DFT results

Task: estimate the DFT (r2SCAN) result for Tb2Au2Sn (space group P4/mbm).
Answer: unscreened plasma energy of free electrons 4.34 eV, least unscreened plasma energy over polarisations 3.16 eV, lowest plasmon 13.66 eV, plasmonic quality −ε1/ε2 at 633 nm 0.01, sunlight absorbed by an opaque piece 38 % and daylight through a 10 nm film 22 %